DFT results

r²SCAN predicts that tetragonal Al4WTa (P4/mmm, #123) has a unit cell volume (6 atoms) of 94.25 Å³.
SCAN+rVV10 predicts that cubic MoV2Nb (F-43m, #216) has a conventional cell volume of 236.7 Å³ and a number of atoms in the cell of 16.
PBEsol+U gives trigonal PdNiBa2O6 (P-3m1, #164) a conventional cell volume (10 atoms) of 137.6 Å³.
rev-vdW-DF2 predicts that monoclinic NaK2RbBr4 (P2/m, #10) has a conventional cell volume of 283.1 Å³ and a number of formula units Z of 1.